Simulation summary

- K3Mn2Br7 (space group P63): r2SCAN+U+rVV10 formation energy from the elements -1.61 eV per atom
- Ac4Te5S (space group No. 26): r2SCAN+rVV10 formation energy from the elements -2.01 eV per atom
- AcLi3I6 (space group No. 5): r2SCAN+rVV10 formation energy from the elements -1.50 eV per atom
- MnTaF7 (space group Imma): r2SCAN+U formation energy from the elements -3.31 eV per atom